First-principles data

Within r²SCAN+rVV10, Ag1 Cl6 Na2 Pb1 (R3, no. 146) is found to have an energy above the ground-state hull of 48 meV/atom, a crystal binding energy relative to isolated atoms of 3.06 eV atom⁻¹, a density of states at the Fermi level of 0.26 per eV per atom, a γ_band of 6.1 mJ/(mol K²), a density ρ of 3.73 g/cc and a formation energy E_f calculated with spin–orbit coupling (SOC) of -1.395 eV atom⁻¹.
Within r²SCAN, Cu1 Pt3 Zn1 (C2/c, no. 15) is found to have an energy above the ground-state hull of 42 meV/atom, a crystal binding energy relative to isolated atoms of 4.79 eV atom⁻¹, a density of states at the Fermi level of 0.42 per eV per atom, a γ_band of 4.95 mJ/(mol K²), a density ρ of 16.69 g/cc and a formation energy E_f calculated with spin–orbit coupling (SOC) of -0.288 eV atom⁻¹.